Zn4O3S (space group I-42m), (100) surface, 11.9 Å film by HSE06 -> valence band maximum below the vacuum level 5.05 eV
monoclinic KRbCl$_6$ (space group P2/m) by r2SCAN+rVV10 -> size of the K NMR quadrupolar coupling C$_Q$ 1.33 MHz, position of the highest-frequency peak in the potassium NQR spectrum 0.663 MHz
Ti3FeCo4 (space group P4/mmm) by r2SCAN -> saturation magnetization 0.84 T, spin polarization ratio at the Fermi level 56 %
IrGe (space group Pnma) by r2SCAN -> unscreened Drude ħω_p 5.06 eV, unscreened plasma energy (minimum over polarisation directions) 3.62 eV, lowest plasmon excitation energy 21.42 eV, solar absorptance α$_s$ (opaque) 51 %, T$_{vis}$ of a 10 nm film 30 %, hyperbolic window width 0.04 eV
Ca2Pd3In (space group R-3m) by PBEsol (remark: without LO-TO splitting) -> ω$_{max}$(Γ) 246 cm-1
orthorhombic Ru$_5$NbTa$_6$ (space group Immm) by r2SCAN -> PDOS(E$_F$) of tantalum 5d orbitals per eV per atom of Ta 0.67, PDOS(E$_F$) of niobium 4d orbitals per eV per atom of Nb 0.25, PDOS(E$_F$) of ruthenium 4d orbitals per eV per atom of Ru 0.66
tetragonal Ag$_2$SrO$_2$ (space group I4$_1$/amd) by r2SCAN shifted to the HSE06 gap -> calculated absorption edge offset above E$_g$ 0.57 eV, threshold energy for direct absorption of 10 per micrometer 3.52 eV, optical absorption coefficient for vertical transitions at a wavelength of 589 nm 0.00 per μm, ideal solar conversion efficiency of a 0.5 micron thick PV cell without phonon-assisted absorption 2.3 %
orthorhombic GeSiO$_4$ (space group Cmmm) by r2SCAN -> atomic volume 8.6 Å^3/atom